DFT results

compound  space group  case  method  surface electron affinity [eV]  lab value
BaCu(SeO₃)₂  No. 15  (010) surface plane, terminated by a half layer of O over a half layer of O and 2 O, from the bulk band edges  r²SCAN  3.7  -
Lu2O3  Ia-3  (111) surface, ending in 3 O over 3 O and 3 O, from the bulk band edges  r²SCAN  2.0  Lu2O3 (Ia-3): surface electron affinity = 2 eV
Na2Cu2ZrS4  C2/m  (001) surface, 19.5 Å film  vdW-DF-cx  2.8  -
Sn₂GeS₂Se₄  No. 12  2D sheet, 2-layer  SCAN+rVV10  5.5  -
HC2N3  Cmc21  (110) surface, 11.6 Å film  HSE12s  3.0  -
α-SrCN2  Pnma  (011) surface, ending in N over SrC, from the bulk band edges  HSE  0.5  -
lanthanum manganese osmium oxide (La₅MnOs₃O₁₆)  No. 2  (010) surface plane, terminated by O over O, O, La, LaOs, La, O, O, 2 O, O, 2 O and Os, from the bulk band edges  HSE  2.9  -
gallium titanium vanadium selenide (GaTi₂V₂Se₈)  No. 44  (110) surface plane, terminated by 4 Se over TiV, from the bulk band edges  HSE  5.1  -
GeBi₂S₄  No. 166  2D sheet, 2-layer  r²SCAN  5.1  -
4H-BaSrMn₂O₆  -  (101̄0) surface plane, terminated by a half layer of Ba₂O₂ over 2 O, from the bulk band edges  HSE  1.8  -
rock-salt nickel oxide  -  (100) surface plane, terminated by NiO over NiO, from the bulk band edges  HSE  1.3  NiO (Fm-3m): surface electron affinity = 1.8 eV
KPdPS₄  No. 136  (112) surface plane, terminated by a half layer of P over S, from the bulk band edges  HSE  3.5  -